DFT results

When SrCaF4 [I41/amd] is calculated with DFT-r2SCAN, the lowest optical phonon frequency at Γ (imaginary shown as negative) is 119.1 cm⁻¹, the average electronic part of the relative permittivity is 2.179, the directionally averaged long-wavelength refractive index is 1.476 and the birefringence Δn (n$_{e}$ − n$_{o}$) is -0.001.